DFT results

r²SCAN + SOC run on trigonal Al2CaGe2O8 (P-3, No. 147), hole-type charge carriers (remark: The holes are so heavy that they may hop rather than move in bands, which the calculation assumes) finished: highest power factor over relaxation time (300 K) = 7.8 ×10¹⁰ W/(m K² s), highest power factor over relaxation time (600 K) = 8.3 ×10¹⁰ W/(m K² s), highest power factor over relaxation time (900 K) = 9.8 ×10¹⁰ W/(m K² s)
HSE06 + SOC run on orthorhombic Y2SeS2 (Immm, No. 71), CB electrons finished: highest power factor over relaxation time (300 K) = 6.3 ×10¹⁰ W/(m K² s), highest power factor over relaxation time (600 K) = 22 ×10¹⁰ W/(m K² s), highest power factor over relaxation time (900 K) = 43 ×10¹⁰ W/(m K² s)
HSE06 + SOC run on MgTiF6 (R-3), holes (remark: The holes are so heavy that they may hop rather than move in bands, which the calculation assumes) finished: highest power factor over relaxation time (300 K) = 25 ×10¹⁰ W/(m K² s), highest power factor over relaxation time (600 K) = 30 ×10¹⁰ W/(m K² s), highest power factor over relaxation time (900 K) = 30 ×10¹⁰ W/(m K² s)
HSE06 + SOC run on Al2Se3 (Cc), electrons finished: highest power factor over relaxation time (with a coefficient of at least 100 microvolt per K, 300 K) = 2.0 ×10¹⁰ W/(m K² s)
r²SCAN + SOC run on SrCuScTe2S (Cmcm), holes (remark: The undoped crystal's own electrons and holes change the coefficient by 10 μV/K or more up to 10¹⁸ per cm³ at 600 K and up to 10¹⁹ at 900 K, and the second set's often at heavier doping and lower temperature too. Those values hang on the gap, and on giving electrons and holes the same relaxation time. r2SCAN usually makes a gap too narrow. HSE06 gives these bands a gap of 0.90 eV) finished: highest power factor over relaxation time (300 K) = 4.3 ×10¹⁰ W/(m K² s), highest power factor over relaxation time (600 K) = 13 ×10¹⁰ W/(m K² s), highest power factor over relaxation time (900 K) = 25 ×10¹⁰ W/(m K² s)
HSE06 + SOC run on tetragonal Al4GaAgS8 (P-42m, No. 111), hole-type charge carriers finished: highest power factor over relaxation time (300 K) = 17 ×10¹⁰ W/(m K² s), highest power factor over relaxation time (600 K) = 33 ×10¹⁰ W/(m K² s), highest power factor over relaxation time (900 K) = 45 ×10¹⁰ W/(m K² s)
HSE06 + SOC run on monoclinic MgSeO3·2H2O (P21/c, No. 14), CB electrons finished: highest power factor over relaxation time (300 K) = 7.1 ×10¹⁰ W/(m K² s), highest power factor over relaxation time (600 K) = 16 ×10¹⁰ W/(m K² s), highest power factor over relaxation time (900 K) = 19 ×10¹⁰ W/(m K² s)